First-principles data

r2SCAN+rVV10 gives Rb3Pr2AcTe6 [C2/m] an electron effective mass of 0.51 m0.
r2SCAN+U gives orthorhombic RbZnMoF6 [Imma, #74] an electron effective mass of 0.55 m0.